First-principles data

| Formula | Space group | Case | Method | Remark | Result |
|---|---|---|---|---|---|
| SrMg2Sb2 | P-3m1 | electrons | HSE06 + SOC | - | maximum power factor per unit relaxation time (PF/τ) at room temperature 15 ×10¹⁰ W/(m K² s); maximum power factor per unit relaxation time (PF/τ) at 600 K 41 ×10¹⁰ W/(m K² s); maximum power factor per unit relaxation time (PF/τ) at 900 K 69 ×10¹⁰ W/(m K² s) |
| 3R-molybdenum diselenide | - | p-type transport | r2SCAN + SOC | The undoped crystal's own electrons and holes change the coefficient by 10 μV/K or more up to 10¹⁸ per cm³ at 900 K, and the second set's often at heavier doping and lower temperature too. Those values hang on the gap, and on giving electrons and holes the same relaxation time. r2SCAN usually makes a gap too narrow. HSE06 gives these bands a gap of 1.37 eV | peak τ-scaled power factor σS²/τ at room temperature under the constraint abs(S) ≥ 100 μV K⁻¹ 4.1 ×10¹⁰ W/(m K² s); peak τ-scaled power factor σS²/τ at 600 K under the constraint abs(S) ≥ 100 μV K⁻¹ 14 ×10¹⁰ W/(m K² s) |
| CdI2-type magnesium iodide | - | electron carriers | r2SCAN + SOC | - | maximum power factor per unit relaxation time (PF/τ) at room temperature 22 ×10¹⁰ W/(m K² s); maximum power factor per unit relaxation time (PF/τ) at 600 K 49 ×10¹⁰ W/(m K² s); maximum power factor per unit relaxation time (PF/τ) at 900 K 74 ×10¹⁰ W/(m K² s) |
| ZnMg$_2$S$_3$ | Cc | electron carriers | HSE06 + SOC | - | maximum power factor per unit relaxation time (PF/τ) at room temperature 2.1 ×10¹⁰ W/(m K² s); maximum power factor per unit relaxation time (PF/τ) at 600 K 7.3 ×10¹⁰ W/(m K² s); maximum power factor per unit relaxation time (PF/τ) at 900 K 20 ×10¹⁰ W/(m K² s) |
| Ge$_3$Te$_2$Se | C2/m | electron carriers | r2SCAN + SOC | The undoped crystal's own electrons and holes change the coefficient by 10 μV/K or more up to 10¹⁸ per cm³ at 300 K, up to 10¹⁹ at 600 K and up to 10²⁰ at 900 K, and the second set's often at heavier doping and lower temperature too. Those values, of which some even have their sign reversed, hang on the gap, and on giving electrons and holes the same relaxation time. r2SCAN usually makes a gap too narrow. HSE06 gives these bands a gap of 0.31 eV | maximum power factor per unit relaxation time (PF/τ) at room temperature 49 ×10¹⁰ W/(m K² s); maximum power factor per unit relaxation time (PF/τ) at 600 K 150 ×10¹⁰ W/(m K² s); maximum power factor per unit relaxation time (PF/τ) at 900 K 250 ×10¹⁰ W/(m K² s) |
| Rh$_2$SrGe$_2$ | I4/mmm | electron carriers | r2SCAN + SOC | The undoped crystal's own electrons and holes change the coefficient by 10 μV/K or more up to 10²¹ per cm³ at 300 K, up to 10²¹ at 600 K and up to 10²¹ at 900 K, and the second set's often at heavier doping and lower temperature too. Those values hang on the overlap, and on giving electrons and holes the same relaxation time | maximum power factor per unit relaxation time (PF/τ) at room temperature 0.056 ×10¹⁰ W/(m K² s); maximum power factor per unit relaxation time (PF/τ) at 600 K 0.12 ×10¹⁰ W/(m K² s); maximum power factor per unit relaxation time (PF/τ) at 900 K 0.095 ×10¹⁰ W/(m K² s) |
| pyrite-type platinum diantimonide | Pa$\bar{3}$ | electron carriers | r2SCAN + SOC | The undoped crystal's own electrons and holes change the coefficient by 10 μV/K or more up to 10¹⁹ per cm³ at 300 K, up to 10²⁰ at 600 K and up to 10²⁰ at 900 K, and the second set's often at heavier doping and lower temperature too. Those values, of which some even have their sign reversed, hang on the gap, and on giving electrons and holes the same relaxation time. HSE06 gives these bands a gap of 0.11 eV | peak τ-scaled power factor σS²/τ at room temperature under the constraint abs(S) ≥ 100 μV K⁻¹ 12 ×10¹⁰ W/(m K² s); peak τ-scaled power factor σS²/τ at 600 K under the constraint abs(S) ≥ 100 μV K⁻¹ 41 ×10¹⁰ W/(m K² s) |
| W$_2$Se$_3$S | P$\bar{6}$m2 | electron carriers | r2SCAN + SOC | The undoped crystal's own electrons and holes change the coefficient by 10 μV/K or more up to 10¹⁸ per cm³ at 600 K and up to 10¹⁹ at 900 K, and the second set's often at heavier doping and lower temperature too. Those values hang on the gap, and on giving electrons and holes the same relaxation time. r2SCAN usually makes a gap too narrow. HSE06 gives these bands a gap of 0.77 eV | maximum power factor per unit relaxation time (PF/τ) at room temperature 4.2 ×10¹⁰ W/(m K² s); maximum power factor per unit relaxation time (PF/τ) at 600 K 8.2 ×10¹⁰ W/(m K² s); maximum power factor per unit relaxation time (PF/τ) at 900 K 14 ×10¹⁰ W/(m K² s) |
| SrSb$_2$O$_4$ | C2/m | p-type transport | r2SCAN + SOC | - | maximum power factor per unit relaxation time (PF/τ) at room temperature 7.2 ×10¹⁰ W/(m K² s); maximum power factor per unit relaxation time (PF/τ) at 600 K 25 ×10¹⁰ W/(m K² s); maximum power factor per unit relaxation time (PF/τ) at 900 K 35 ×10¹⁰ W/(m K² s) |
| Cu2InGaTe4 | I-42m | holes | r2SCAN + SOC | The undoped crystal's own electrons and holes change the coefficient by 10 μV/K or more up to 10¹⁸ per cm³ at 300 K, up to 10¹⁹ at 600 K and up to 10²⁰ at 900 K, and the second set's often at heavier doping and lower temperature too. Those values, of which some even have their sign reversed, hang on the gap, and on giving electrons and holes the same relaxation time. r2SCAN usually makes a gap too narrow. HSE06 gives these bands a gap of 0.62 eV | peak τ-scaled power factor σS²/τ at 600 K under the constraint abs(S) ≥ 100 μV K⁻¹ 16 ×10¹⁰ W/(m K² s); peak τ-scaled power factor σS²/τ at 900 K under the constraint abs(S) ≥ 100 μV K⁻¹ 38 ×10¹⁰ W/(m K² s) |
| copper(I) vanadate (Cu$_3$VO$_4$) | I$\bar{4}$2m | electron carriers | HSE06 + SOC | - | maximum power factor per unit relaxation time (PF/τ) at room temperature 9.6 ×10¹⁰ W/(m K² s); maximum power factor per unit relaxation time (PF/τ) at 600 K 26 ×10¹⁰ W/(m K² s); maximum power factor per unit relaxation time (PF/τ) at 900 K 39 ×10¹⁰ W/(m K² s) |
| SrRh$_2$Se$_4$O$_{12}$ | P2/m | electron carriers | HSE06 + SOC | - | maximum power factor per unit relaxation time (PF/τ) at room temperature 19 ×10¹⁰ W/(m K² s); maximum power factor per unit relaxation time (PF/τ) at 600 K 37 ×10¹⁰ W/(m K² s); maximum power factor per unit relaxation time (PF/τ) at 900 K 44 ×10¹⁰ W/(m K² s) |